formula & space group & functional & result \\
\hline
Cu$_{6}$Ge$_{5}$O$_{18}$C & P-1, No. 2 & r2SCAN+U & unit cell volume 964.8 Å³; number of atoms in the cell 60 \\
PtGe15O32 & C2 & r2SCANh & unit cell volume (96 atoms) 876.5 Å³ \\
Bi$_{4}$HgAu$_{5}$Cs$_{5}$ & P2/c, No. 13 & DFT (r2SCAN) & unit cell volume (Z = 2) 1266 Å³ \\
monoclinic Rh2SrSiGe & No. 8 & DFT (r2SCAN) & unit cell volume 556.8 Å³; number of formula units Z 6 \\
MgHg2Zn3Se6 & Cm & PET-OMAD-S (machine-learned potential) & unit cell volume 599.7 Å³; number of atoms in the cell 24; volume per atom 24.99 Å³ \\
Pt$_{2}$ScB & P6$_{2}$22, No. 180 & DFT (PBE) & cell volume V (Z = 3) 183.6 Å³ \\
PbTi$_{2}$Si$_{2}$O$_{25}$P$_{6}$ & R-3, No. 148 & r2SCAN+U+rVV10 & volume of the unit cell (hexagonal axes, 108 atoms) 1535 Å³ \\
PbGeSe$_{2}$ & P4mm, No. 99 & rVV10 & conventional cell volume (4 atoms) 110.4 Å³ \\
B1 InP & - & DFT (PBE) & cell volume V 169.5 Å³; number of formula units Z 4 \\
MgCd2SSe2 & P3m1 & B3LYP & unit cell volume 133.6 Å³; number of formula units Z 1 \\
AuY$_{5}$Se$_{4}$ & I4/m, No. 87 & SevenNet-l3i5 (machine-learned potential) & conventional cell volume (20 atoms) 499.0 Å³ \\
KAg4F5 & I4/m & r2SCAN+rVV10 & unit cell volume 300.0 Å³; number of atoms in the cell 20; volume per atom 15.00 Å³ \\
rhombohedral Ti2ThH6 & No. 166 & DFT (r2SCAN) & unit cell volume (hexagonal axes) 485.5 Å³; number of atoms in the cell 54 \\
AlZn$_{3}$Hf$_{3}$ & Imm2, No. 44 & DFT (r2SCAN) & cell volume 247.1 Å³; number of atoms in the cell 14 \\
Al$_{3}$RuCa$_{2}$ & P6$_{3}$/mmc, No. 194 & DFT (r2SCAN) & cell volume (12 atoms) 237.6 Å³ \\
La2ZnSiN4 & I-4 & hybrid DFT (HSE06) & unit cell volume (Z = 2) 221.9 Å³ \\
hexagonal diamond Si & P63/mmc & SCAN & cell volume (4 atoms) 80.23 Å³; volume per atom 20.06 Å³ \\
SrPt3P & I4mm & optB88-vdW & unit cell volume (Z = 2) 188.7 Å³ \\
InPS & C2/m, No. 12 & rev-vdW-DF2 & conventional cell volume (12 atoms) 298.8 Å³ \\
SnGeO$_{2}$ & P4mm, No. 99 & rVV10 & unit-cell volume 67.26 Å³; number of formula units Z 1; volume per atom 16.82 Å³ \\
V2C & Pbcn & DFT (r2SCAN) & volume of the unit cell 129.6 Å³; number of formula units Z 4 \\
W$_{3}$Ta$_{3}$C$_{5}$ & Cm, No. 8 & MACE-MPA-0 (machine-learned potential) & unit cell volume (Z = 2) 255.6 Å³; volume per atom 11.62 Å³ \\
Pd$_{12}$Mn$_{3}$Hf & Im-3m, No. 229 & DFT (r2SCAN) & conventional cell volume 483.5 Å³; number of atoms in the cell 32; volume per atom 15.11 Å³ \\
ScZr2As & Cmcm & DFT (r2SCAN) & volume of the conventional unit cell 338.2 Å³; number of formula units Z 4 \\
ScTlCs$_{2}$Cl$_{6}$ & P4/mmm, No. 123 & DFT (PBEsol) & cell volume 323.9 Å³; number of formula units Z 1 \\
B2 HfRu & Pm-3m & DFT (PBE) & conventional cell volume (2 atoms) 34.35 Å³ \\
Pb4Se3Te & R3m & BEEF-vdW & volume of the unit cell (hexagonal axes, 24 atoms) 1014 Å³ \\
Ni$_{4}$SrGe$_{4}$ & I4/m, No. 87 & DFT (r2SCAN) & unit cell volume 289.6 Å³; number of formula units Z 2 \\
MoHgO$_{4}$ & C2/c, No. 15 & DFT (r2SCAN) & unit-cell volume 330.7 Å³; number of formula units Z 4 \\
BPS$_{4}$ & I-4, No. 82 & DFT (r2SCAN) & unit cell volume 228.6 Å³; number of atoms in the cell 12 \\
AgPd$_{4}$ & C2/m, No. 12 & GAM & volume of the conventional unit cell (Z = 2) 166.2 Å³; volume per atom 16.62 Å³ \\
SnTh$_{3}$B & Pm-3m, No. 221 & r2SCAN+rVV10 & volume of the conventional unit cell (Z = 1) 137.4 Å³; volume per atom 27.48 Å³ \\